Simulation summary

r2SCAN predicts that BaSrGa2Si2 (P-3m1) has a PDOS(E_F) of barium 5d orbitals per eV per atom of Ba of 0.66, a PDOS(E_F) of strontium 4d orbitals per eV per atom of Sr of 0.51, a PDOS(E_F) of gallium 4s orbitals per eV per atom of Ga of 0.021, a PDOS(E_F) of gallium 4p orbitals per eV per atom of Ga of 0.27 and a PDOS(E_F) of silicon 3p orbitals per eV per atom of Si of 0.15.

r2SCAN gives intermetallic YSc3Zn4 (P4/mmm) a PDOS(E_F) of yttrium 4d orbitals per eV per atom of Y of 1.13, a PDOS(E_F) of scandium 3d orbitals per eV per atom of Sc of 1.35 and a PDOS(E_F) of zinc 3d orbitals per eV per atom of Zn of 0.022.

r2SCAN gives Sc3ZrC2Te2 (P3m1) a PDOS(E_F) of scandium 3d orbitals per eV per atom of Sc of 0.66, a PDOS(E_F) of zirconium 4d orbitals per eV per atom of Zr of 0.98, a PDOS(E_F) of carbon 2p orbitals per eV per atom of C of 0.088, a PDOS(E_F) of tellurium 5s orbitals per eV per atom of Te of 0.005 and a PDOS(E_F) of tellurium 5p orbitals per eV per atom of Te of 0.19.

r2SCAN gives scandium zirconium nitride (Sc2ZrN3) (Immm) a PDOS(E_F) of scandium 3d orbitals per eV per atom of Sc of 0.26, a PDOS(E_F) of zirconium 4d orbitals per eV per atom of Zr of 0.41 and a PDOS(E_F) of nitrogen 2p orbitals per eV per atom of N of 0.067.